{"formula": "rhombohedral Cd3S2Se", "sg": "R3m", "xc": "GGA-PBEsol", "lowest zone-centre optic mode frequency (negative when imaginary) [cm-1]": 22.81, "direction-averaged lattice contribution to the thermal conductivity at 300 K [W m-1 K-1]": 6.444, "κ_ph(300 K) perpendicular to the c axis [W m-1 K-1]": 6.768, "lattice thermal conductivity parallel to c (300 K) [W m-1 K-1]": 5.795, "isotropic average of the lattice thermal conductivity tensor at 300 K in the absence of isotopic disorder [W m-1 K-1]": 6.630}
{"formula": "NiGaSn", "sg": "F-43m", "xc": "r²SCAN", "CIELAB lightness L*": 80, "a*": -8, "colour coordinate b*": -11, "C* (CIELAB color)": 13}
{"formula": "orthorhombic Mo3O12Sc2", "xc": "r²SCAN", "crystal density [g/cm^3]": 3.06, "signed distance to the hull of all other phases (positive above) [meV atom⁻¹]": -67, "cohesive energy (E_coh) [eV per atom]": 6.14}
{"formula": "Ca4Cu3Zn2P5", "sg": "P63/mmc", "xc": "HSE06 + spin-orbit coupling", "intrinsic thermopower at 300 K with a scattering rate proportional to the density of states [μV/K]": 943, "intrinsic thermopower at 600 K with a scattering rate proportional to the density of states [μV/K]": 524, "intrinsic thermopower at 900 K with a scattering rate proportional to the density of states [μV/K]": 368}
{"formula": "Zn3(BO3)(PO4)", "sg": "Cm", "xc": "HSE", "calculated minimum vertical gap between the valence and conduction bands [eV]": 5.42, "calculated band gap including spin-orbit coupling [eV]": 5.31}
{"formula": "SrMg2N2", "sg": "P-3m1", "xc": "r²SCAN", "specific heat capacity at constant volume c_V (T = 298 K) [J/(g K)]": 0.611}
{"formula": "tetragonal CuRhTi4", "sg": "P4/mmm", "xc": "r²SCAN", "3d-projected electron count per Ti site in the occupied bands": 2.9, "Ti 3d-band center vs. E_F (occupied states) [eV]": -1.51, "4d-projected electron count per Rh site in the occupied bands": 8.3, "Rh 4d-band center vs. E_F (occupied states) [eV]": -3.47, "3d-projected electron count per Cu site in the occupied bands": 9.7, "Cu 3d-band center vs. E_F (occupied states) [eV]": -3.44}
{"formula": "orthorhombic Ag4Ho3Sn4", "sg": "Immm", "xc": "r²SCAN", "remark": "has imaginary modes; without LO-TO splitting", "highest phonon wavenumber at q = 0 (without LO–TO splitting) [cm-1]": 188}
{"formula": "Ge", "case": "titanium diffusing interstitially, singly positive, unpaired electrons: 3", "xc": "RPA+ on HSE06's orbitals", "remark": "The program warned of gap_may_close", "migration energy E_m for 3D transport [eV]": 1.25}
{"formula": "Mn3Al2B2", "sg": "Cmmm", "case": "(001) surface, ending in 3 Mn over Al2B2 and, on the other side, ending in Al2B2 over 3 Mn", "xc": "r²SCAN", "mean specific surface energy [J/m^2]": 2.22, "mean tensile surface stress τ (in-plane average) [N/m]": 1.2}
{"formula": "tetragonal Br5ClCs2Rh", "sg": "I4mm", "xc": "PET-OMat-S (machine-learned potential)", "remark": "without LO-TO splitting", "highest phonon wavenumber at q = 0 (without LO–TO splitting) [cm-1]": 279}
{"formula": "monoclinic AuLaS2", "sg": "C2/m", "xc": "GGA-PBEsol", "S-wave velocity of the polycrystalline material [km/s]": 1.289, "θ_D from the mean sound velocity [K]": 144.3}
{"formula": "YNbB3", "sg": "P21/m", "xc": "r²SCAN", "reflectance at 450 nm [%]": 43, "reflectance at 550 nm [%]": 51, "reflectance at 633 nm [%]": 53, "reflectance at 650 nm [%]": 53}
{"formula": "monoclinic B6Ca2O11", "sg": "P2_1/c", "case": "vacancy on the calcium sublattice (VCa), crystallographic site 4e, x/a = 0.03, y/b = 0.01, z/c = 0.28", "xc": "r²SCAN with HSE06 band edges", "0–0 transition energy for electron capture starting from charge state -1 [eV]": 5.01, "lattice reorganization energy λ (e⁻ capture, initial q = -1) [eV]": 1.43, "average phonon energy for electron capture in charge state -1 [meV]": 123, "lower-bound Huang-Rhys factor for capture of an electron by the defect with charge -1": 11.7, "classical activation energy for non-radiative electron capture by a centre of charge -1 [eV]": 2.24, "luminescence peak if a centre of charge -1 captures an electron radiatively [eV]": 3.58}
{"formula": "KErO2", "sg": "R-3m", "case": "F on O's site, in the growth that favours it most", "xc": "r²SCAN with HSE06 band edges", "remark": "further charges may be stable", "defect formation energy of the +1 charge state for E_F at the valence band edge [eV]": -2.84}
{"formula": "Sr6Bi2NS", "sg": "Fm-3m", "xc": "r²SCAN+rVV10", "partial DOS of Sr 4d states at E_F per eV and Sr atom": 0.38, "partial DOS of Bi 6s states at E_F per eV and Bi atom": 0.068, "partial DOS of Bi 6p states at E_F per eV and Bi atom": 0.046, "partial DOS of N 2p states at E_F per eV and N atom": 0.010, "partial DOS of S 3p states at E_F per eV and S atom": 0.007}
{"formula": "triclinic ordered ZnZr0.9375Ti0.0625N2", "sg": "P1", "xc": "r²SCAN", "shear modulus G [GPa]": 36, "elastic modulus (E) [GPa]": 99}
{"formula": "BaRh2GaAs", "sg": "I4mm", "xc": "r²SCAN", "CIELAB lightness L*": 73, "a*": 8, "colour coordinate b*": 1, "C* (CIELAB color)": 8}
{"formula": "SrCa4O5", "sg": "C2/m", "case": "(31-2) surface, ending in SrCa4O5 over SrCa4O5", "xc": "r²SCAN", "occupied surface-state energy referenced to the valence band top [eV]": 0.14, "E_CBM − E_SS (lowest unoccupied surface state) [eV]": 0.60, "mean of the two principal surface stresses (tension positive) [N/m]": 2.0}
{"formula": "trigonal BaSi2", "sg": "P-3m1", "case": "under uniaxial strain of +2.4% in the [0001] direction", "xc": "r²SCAN", "electronic DOS in a window of about ±0.2 eV centered on the Fermi energy [states/eV per atom]": 0.254, "Fermi velocity averaged over the Fermi surface [10⁵ m/s]": 5.603, "elastic strain energy [meV atom⁻¹]": 3.015, "longitudinal stress in uniaxial tension (+) or compression (−) [GPa]": 1.712}
{"formula": "tetragonal Ba2IrKO4", "sg": "I4/mmm", "xc": "r²SCAN", "Θ_CW [K]": -36}
{"formula": "monoclinic S3SnTl2", "sg": "C2/m", "xc": "GGA-PBEsol", "enthalpy of formation [eV per atom]": -0.37}
{"formula": "hexagonal HgNa6O4", "sg": "P6_3mc", "xc": "r²SCAN", "5d-projected electron count per Hg site in the occupied bands": 9.9, "occupied Hg 5d band center relative to the valence band maximum [eV]": -5.58, "2p-projected electron count per O site in the occupied bands": 5.3, "occupied O 2p band center relative to the valence band maximum [eV]": -0.98}
{"formula": "H10B2N2", "sg": "Pc", "xc": "r²SCAN+rVV10", "b-axis hole effective mass [m_e]": 1.3, "hole effective mass at 3° from the c axis [m_e]": 2.6, "valence-band hole effective mass at an angle of 3° to the reciprocal axis a* [m_e]": 24}